Within r²SCAN+U, InCr2F6 in C2 is found to have an AFM–PM transition temperature TN of 7.8 K, a TMF of 55 K, an asymptotic Curie temperature of 50 K, a spin-wave bandwidth of 16 meV and a maximum magnon velocity of 0.53 km s⁻¹.